Simulation summary

At the r²SCAN level, MgMoZnB₂ (P3m1) shows a total spin moment of 0.00 μB per formula unit.
According to r2SCAN+rVV10, CaGeP₂ (I-42d) has a net moment of 0.00 μB/formula unit.
At the r²SCAN level, Mn₃C (P6₃22) shows a net moment of 0.00 μB/formula unit.
According to r2SCAN+rVV10, Cs₂Ag₂CrSe₄ (Ibam) (remark: the magnetic order is undecided) has a total magnetization of 2.00 μB per formula unit.
According to r²SCAN, Lu2ScNi2 (R-3) has a net moment per formula unit of 0.00 μB.
According to HSE06+D3, ZnAl2SnAs4 (I-42m) has a total magnetic moment per formula unit of 0.00 μB.
According to vdW-DF, FeGeO₃ clinopyroxene (C2/c) (remark: other calculations of this phase find no net moment) has a magnetic moment of 4.00 μB/formula unit.
At the r2SCAN+U level, Cu₃AuF₈ (P-1) shows a net magnetic moment of 0.00 μB per formula unit.
According to r2SCAN+rVV10, VMoO₄F₂ (P2₁/m) (remark: the magnetic order is undecided) has a net moment m per formula unit of 0.00 μ_B.
According to r2SCAN+rVV10, BaFeCu5P2 (P4/mmm) has a net moment of 0.00 μB/formula unit.
According to r²SCAN, Sc₄Zn₃Ga (R-3m) has a total magnetization of 0.00 μB per formula unit.
According to PBE+U, Ba3TiV2O9 (P-3m1) (remark: another spin order may be lower) has a magnetic moment of 2.00 μB per formula unit.
According to r2SCAN+rVV10, BaSb2S4 (Imm2) has a net magnetic moment of 0.00 μB/formula unit.
According to r²SCAN, NaPt₄Bi (F-43m) has a total spin moment per formula unit of 0.00 μB.
According to r²SCAN, CaSiTeO6 (P312) has a magnetic moment per formula unit of 0.00 μB.
At the r2SCAN+rVV10 level, CuGa₅Se₄S₄ (P-42m) shows a magnetic moment of 0.00 μB/formula unit.
At the GGA-PBE level, L21 Ru₂FeSn (remark: doubtful) shows a magnetic moment per formula unit of 4.15 μB.
At the r²SCAN level, LuZrO₃F (P2₁) shows a total magnetic moment per formula unit of 0.00 μB.
At the r2SCAN+U level, Ba₂FeInO₆ (P4/mmm) shows a total spin moment of 3.81 μB per formula unit.
At the PBE+U level, Sr₂VAs₂O₉ (Cc) shows a total spin moment per formula unit of 0.99 μB.
According to r²SCAN, LiAgIn₂Se₄ (I-4) has a magnetic moment of 0.00 μB/formula unit.
At the GGA-PBEsol level, Fe₄Co₈In₃Ga (Pm-3m) (remark: another spin order may be lower) shows a total magnetic moment of 20.38 μB/formula unit.
According to r²SCAN, beta-In(IO₃)₃ has a magnetic moment per formula unit of 0.00 μB.
At the r²SCAN level, Na₂Mn₅O₁₀ (P-1) (remark: another spin order may be lower) shows a total spin moment of 17.0 μB per formula unit.
At the r2SCAN+rVV10 level, Cs₁₅RbTa₈I₄₈ (F-43m) shows a net moment of 8.00 μB/formula unit.
At the r²SCAN level, HoTl (Pm-3m) (remark: 4f moments left out) shows a total spin moment of 0.00 μB/formula unit.
According to HSE, NpAl₂ (Fd-3m) (remark: other calculations of this phase find no net moment) has a magnetic moment of 4.36 μB per formula unit.
According to r2SCAN+U, Ni₄VO₄(PO₄)F₂ (Cc) has a total magnetic moment per formula unit of 0.00 μB.
At the r²SCAN level, MoP₂ (C2/m) shows a magnetic moment of 0.00 μB/formula unit.
According to r2SCAN+D3(BJ), V2ReS4Se2 (P3m1) (remark: another spin order may be lower) has a magnetic moment per formula unit of 2.56 μB.
According to DFT-LDA, Mn2CoSn (F-43m) (remark: other calculations of this phase find no net moment) has a total spin moment per formula unit of 3.01 μB.
At the r2SCAN+U level, Rb2PuTa2O7 (I4/mmm) shows a magnetic moment of 5.42 μB/formula unit.